First-principles data

Compound  Symmetry  Theory  Remark  Magnetic moment [μB per formula unit]
LiOH  P4/nmm, No. 129  optB86b-vdW  -  0.00
lithium manganese zinc oxide (Li4Mn3ZnO8)  C2/m, No. 12  r2SCAN  another spin order may be lower  10.99
thallium silver molybdenum fluoride (Tl2AgMoF6)  Fm-3m, No. 225  r2SCAN+U  the magnetic order is undecided  3.0
zinc vanadium molybdenum oxide (ZnV2MoO9)  P4/n, No. 85  r2SCAN  -  0.00
Pr3SbTe2  Immm, No. 71  r2SCAN+rVV10  4f moments left out  0.00
CuIn2AsSe2  I-4m2  r2SCAN+rVV10  -  0.00
CoAg2Cu intermetallic  P2/m, No. 10  PBEsol  another spin order may be lower  1.50
BiCuTeSe  R3m  HSE06  -  0.00
aluminum nitride (Al2N)  P3m1, No. 156  r2SCAN  -  0.00
ytterbium chromium oxide (Yb2CrO6)  C2/c, No. 15  r2SCAN  the magnetic order is undecided  2.00
potassium actinium copper oxide (KAcCuO3)  C2/m, No. 12  r2SCAN  -  0.00
lithium vanadium nitride (LiV2N3)  P63/mcm, No. 193  r2SCAN  -  0.87
K3Zn2F7  I4/mmm  r2SCAN  -  0.00
Na4B2O5  C2/c, No. 15  r2SCAN  -  0.00
Rb3MgTiBr9  P63  r2SCAN  -  0.00
CsCl-type MnPd  -  revPBE  not the ground state  4.52